First-principles data

Within DFT-r2SCAN, Hf3Co2Ir [Cmmm] is found to have a volume of 16.5 A^3/atom.

CuBiSCl2 [Cmcm] was studied in r²SCAN with spin–orbit coupling (remark: The undoped crystal's own electrons and holes change the coefficient by 10 μV/K or more up to 10¹⁹ per cm³ at 600 K and up to 10²⁰ at 900 K, and the second set's often at heavier doping and lower temperature too. Those values, of which some even have their sign reversed, hang on the gap, and on giving electrons and holes the same relaxation time. r2SCAN usually makes a gap too narrow. HSE06 gives these bands a gap of 1.26 eV), where its intrinsic c-axis thermopower at 600 K equals 85 μV/K and its intrinsic c-axis thermopower at 900 K equals 135 μV/K.

Ga5PdIr4 [P4/mmm] was studied in DFT-r2SCAN, where its Pd-site V_zz equals 2.84 ×10²¹ V/m², its (V_xx − V_yy)/V_zz at the Pd site equals 0.00, its magnitude of the Pd quadrupole coupling constant equals 45.4 MHz and its highest Pd NQR frequency equals 13.6 MHz.

Within DFT-r2SCAN, Bi2CuPd5 [Pmma] is found to have an unscreened free-electron (Drude) plasma energy of 3.76 eV, an unscreened plasma energy (minimum over polarisation directions) of 3.21 eV, a localised surface plasmon Q factor (−ε_1/ε_2) for 633 nm light of 0.21, a solar absorptance of an opaque sample of 38 %, a visible light transmission (VLT) through a 10 nm film of 23 % and a spectral extent of optical hyperbolicity of 0.00 eV.

RbY(SeO3)Cl2 [P-1] was studied in r²SCAN shifted to the HSE06 gap, where its direct absorption onset at α = 1 μm⁻¹ equals 6.03 eV, its calculated onset–gap separation (E_onset − E_gap) equals 0.09 eV, its direct absorption onset at α = 10 μm⁻¹ equals 6.47 eV, its coefficient of direct absorption for 589 nm light equals 0.00 per μm and its limiting efficiency of a 0.5-micrometre-thick solar cell based on the direct absorption spectrum equals 0.0 %.

FeCaOSe [Cmc21] was studied in DFT-r2SCAN, where its antiferromagnetic-to-paramagnetic transition temperature equals 232 K, its T_MFA equals 574 K, its Curie-Weiss temperature θ_CW equals -461 K, its spin wave (SW) bandwidth W_SW equals 81 meV, its maximum spin-wave velocity equals 29 km/s and its lowest spin-wave speed c_min equals 8.8 km/s.

Within r²SCANh, Al2InAs3 [P3m1] is found to have a calculated electronic band gap of 1.88 eV.

Within r²SCAN+rVV10 with HSE06 band edges, the arsenene/GaSe vdW heterojunction is found to have a conduction band step from GaSe to arsenene of -0.197 eV.

Within DFT-r2SCAN, GaMnFe2 [Immm] is found to have a perceptual lightness L* of 77, an a* of 0.00, a b* of 3 and a CIELAB chroma C* of 3.

Cs2MgCrBr6 [C2/m] was studied in r²SCAN+U+rVV10, where its distance to the convex hull equals 19 meV/atom and its calculated density equals 4.35 g/cm^3.

PdRbCsF6 [P3m1] was studied in DFT-r2SCAN, where its r2SCAN gap without SOC equals 2.75 eV.

Within r²SCAN with spin–orbit coupling, AgBi2CuO2S2 [P-4m2] is found to have a r2SCAN gap with SOC of 0.51 eV.

Holes in Ba2CaIn2As4 [C2/m] was studied in r²SCAN with spin–orbit coupling (remark: The undoped crystal's own electrons and holes change the coefficient by 10 μV/K or more up to 10¹⁹ per cm³ at 600 K and up to 10¹⁹ at 900 K, and the second set's often at heavier doping and lower temperature too. Those values, of which some even have their sign reversed, hang on the gap, and on giving electrons and holes the same relaxation time. r2SCAN usually makes a gap too narrow. HSE06 gives these bands a gap of 0.76 eV), where its Seebeck coefficient α for a doping density of 1e+18/cm³ at 600 K equals 191 μV/K, its Seebeck coefficient α for a doping density of 1e+19/cm³ at 600 K equals 443 μV/K, its Seebeck coefficient α for a doping density of 1e+20/cm³ at 600 K equals 260 μV/K and its Seebeck coefficient α for a doping density of 1e+21/cm³ at 600 K equals 84 μV/K.

Within r²SCAN+rVV10, Fm-3m Co(100) on R-3m NaYS2(10-14) (remark: this method failed a lab check: work of separation) is found to have an ideal work of separation of 1.23 J/m^2.

a ScAlN2 (010) (Pmc21) [wurtzite (10-10)]/HfGeO4 (001) (I41/a) junction was studied in r²SCAN+rVV10, where its ideal work of separation equals 1.61 J/m^2, its closest atomic contact across the interface equals 1.93 Å and its interface dipole potential step ΔV equals -1.36 eV.

Within DFT-r2SCAN, Rb2NiAuO4 [Amm2] is found to have a total magnetic moment per atom of 0.00 μ_B/atom.

Within TM, AlNi2Mg [P4/mmm] is found to have a calculated electronic band gap of 0.00 eV.

Within DFT (LDA), Bi_S (next to 1 Ag, 2 Y and 1 Zr) in ZrAgYS4 [Imma] (1 in 16) (remark: doubtful) is found to have a net magnetic moment of the simulation cell (spin only) of 0.206 μ_B and a largest on-site spin moment of 0.076 μ_B.

Holes in TbSF [P4/nmm] was studied in DFT-HSE06, where its Seebeck coefficient α for a doping density of 1e+18/cm³ at 300 K equals 572 μV/K, its Seebeck coefficient α for a doping density of 1e+19/cm³ at 300 K equals 374 μV/K, its Seebeck coefficient α for a doping density of 1e+20/cm³ at 300 K equals 186 μV/K and its Seebeck coefficient α for a doping density of 1e+21/cm³ at 300 K equals 35 μV/K.

Within r²SCAN+rVV10 with HSE06 band edges, HfGeO4 (112) (I41/a)/PbSe (110) (Fm-3m) is found to have a valence band step from PbSe to HfGeO4 of -2.94 eV.

CdCu2GeSe2Te2 [Fmm2] was studied in DFT-HSE06, where its calculated lowest direct band-gap energy E_dir equals 0.605 eV.

Within HSE06+D3, PtTeO3 [C2/m] is found to have a total magnetic moment per atom of 0.00 μ_B/atom.

ScZnRbBr6 [P312] was studied in DFT-PBEsol, where its lowest zone-center optical phonon frequency (negative if imaginary) equals 40.64 cm⁻¹, its one-third of the trace of the high-frequency dielectric tensor equals 3.423, its directionally averaged long-wavelength refractive index equals 1.850 and its birefringence n_∥ − n_⊥ relative to the optic axis equals -0.223.

Within DFT-r2SCAN, Si2CGe [C2/m] is found to have an average v_F of 7.640 10⁵ m/s.